DFT results

Task: estimate the r2SCAN+rVV10 result for monoclinic RbThSe2F (space group P2_1/m).
Answer: elastic modulus c44 18.4 GPa, elastic modulus c55 4.9 GPa, elastic modulus c66 14.0 GPa, elastic modulus c15 1.8 GPa, elastic modulus c25 0.0 GPa and elastic modulus c35 -2.0 GPa

Task: estimate the r2SCAN+U+rVV10 result for Cr(NH3)2HP2O7·3H2O (space group P-1).
Answer: elastic modulus c11 46.9 GPa, elastic modulus c12 14.1 GPa, elastic modulus c13 18.9 GPa, elastic modulus c22 49.8 GPa, elastic modulus c23 15.9 GPa and elastic modulus c33 43.7 GPa

Task: estimate the r2SCAN result for LuOs2Si2 (space group I4/mmm).
Answer: elastic modulus c11 299 GPa, elastic modulus c12 115 GPa, elastic modulus c13 144 GPa, elastic modulus c33 283 GPa, elastic modulus c44 83.3 GPa and elastic modulus c66 116 GPa

Task: estimate the r2SCAN+rVV10 result for monoclinic C4H3KN2O2S (space group P2/c).
Answer: elastic modulus c44 10.1 GPa, elastic modulus c55 13.6 GPa, elastic modulus c66 8.6 GPa, elastic modulus c15 -6.2 GPa, elastic modulus c25 3.5 GPa and elastic modulus c35 -5.7 GPa

Q: What does r2SCAN give for orthorhombic AgScSnS4 (space group Imma)?
A: The elastic modulus c44 is 37.1 GPa, the elastic modulus c55 is 30.2 GPa and the elastic modulus c66 is 14.7 GPa.

Q: What does r2SCAN give for paracelsian-type SrGa2Si2O8?
A: The elastic modulus c46 is -4.6 GPa.

Q: What does r2SCAN give for Zr3O (space group R32)?
A: The elastic modulus c11 is 218 GPa, the elastic modulus c12 is 112 GPa, the elastic modulus c13 is 90.5 GPa, the elastic modulus c33 is 242 GPa, the elastic modulus c44 is 81.1 GPa and the elastic modulus c14 is -10.1 GPa.

Q: What does r2SCAN give for monoclinic NaSr2AlP3 (space group C2/m)?
A: The elastic modulus c46 is -0.1 GPa.

Q: What does r2SCAN give for monoclinic LiSmO2 (space group P2_1/c)?
A: The elastic modulus c44 is 49.4 GPa, the elastic modulus c55 is 74.7 GPa, the elastic modulus c66 is 85.1 GPa, the elastic modulus c15 is 29.3 GPa, the elastic modulus c25 is -9.7 GPa and the elastic modulus c35 is -27.2 GPa.

Task: estimate the r2SCAN result for monoclinic Ba2Co5Ge4 (space group C2/m).
Answer: elastic modulus c46 -4.4 GPa

Q: What does r2SCAN+rVV10 give for orthorhombic In3Se2 (space group Fdd2)?
A: The elastic modulus c11 is 79.5 GPa, the elastic modulus c12 is 34.4 GPa, the elastic modulus c13 is 20.2 GPa, the elastic modulus c22 is 63.9 GPa, the elastic modulus c23 is 29.6 GPa and the elastic modulus c33 is 59.4 GPa.

Q: What does r2SCAN+U give for monoclinic NiVO4 (space group Cm)?
A: The elastic modulus c44 is 47.3 GPa, the elastic modulus c55 is 83.1 GPa, the elastic modulus c66 is 52.3 GPa, the elastic modulus c15 is -59.8 GPa, the elastic modulus c25 is -28.8 GPa and the elastic modulus c35 is -73.1 GPa.

Q: What does r2SCAN+rVV10 give for triclinic Rb2(C6HO4Cl2)2(C6H2O4Cl2)·6H2O (space group P-1)?
A: The elastic modulus c44 is 7.0 GPa, the elastic modulus c55 is 8.2 GPa, the elastic modulus c66 is 16.8 GPa, the elastic modulus c14 is -0.6 GPa, the elastic modulus c15 is 9.5 GPa and the elastic modulus c16 is -1.9 GPa.

Q: What does r2SCAN give for monoclinic CdSeO4·H2O (space group P2_1/c)?
A: The elastic modulus c46 is -1.6 GPa.

Q: What does r2SCAN give for AgIn8Bi2 (space group C2/m)?
A: The elastic modulus c11 is 53.2 GPa, the elastic modulus c12 is 25.0 GPa, the elastic modulus c13 is 36.7 GPa, the elastic modulus c22 is 46.5 GPa, the elastic modulus c23 is 31.9 GPa and the elastic modulus c33 is 40.9 GPa.

Q: What does r2SCAN+rVV10 give for monoclinic C4H7BrINS2 (space group Cc)?
A: The elastic modulus c11 is 17.9 GPa, the elastic modulus c12 is 14.8 GPa, the elastic modulus c13 is 7.7 GPa, the elastic modulus c22 is 22.3 GPa, the elastic modulus c23 is 7.6 GPa and the elastic modulus c33 is 20.5 GPa.